Simulation summary

RbCuCoO₂ [Pbcn, orthorhombic]
functional: r2SCAN+U
net spin moment: 0.0 μ_B/atom

KLiTlMgSbSe₄ [R3m, rhombohedral]
functional: r2SCAN+rVV10
net spin moment: 0.0 μ_B/atom

erbium titanate pyrochlore
functional: r2SCAN
remark: 4f moments left out
net spin moment: 0.0 μ_B/atom

Pb2O(CO3) [P212121]
functional: r2SCAN+rVV10
net spin moment: 0.0 μ_B/atom

RbLiO [Pnma]
functional: HSE06
net spin moment: 0.0 μ_B/atom

FeSnAs [P2₁/m, monoclinic]
functional: r2SCAN+rVV10
net spin moment: 0.0 μ_B/atom

SrNiReO₆ [C2, monoclinic]
functional: r2SCAN+U
net spin moment: 0.1 μ_B/atom

Fe2P2O7 [P21/c]
functional: r2SCAN+U
net spin moment: 0.0 μ_B/atom

Ga8TaNb7O32 [Cm]
functional: r2SCANh
net spin moment: 0.0 μ_B/atom

Mn2Pd9Sb [P4/mmm]
functional: r2SCAN
net spin moment: 0.8 μ_B/atom

TiV₂MoO₆ [R3, rhombohedral]
functional: r2SCAN+U
net spin moment: 0.0 μ_B/atom

CdCr2Se3S [Imm2]
functional: r2SCAN
net spin moment: 0.9 μ_B/atom